{"compound": "La2Pd4GaAs3", "space_group": "P-4m2", "method": "r2SCAN", "absorption cross section per unit volume of a small sphere in water from 400 to 700 nm [μm²/μm³]": 20, "absorption cross section per unit volume of a small sphere in water from 700 to 1350 nm [μm²/μm³]": 8.2}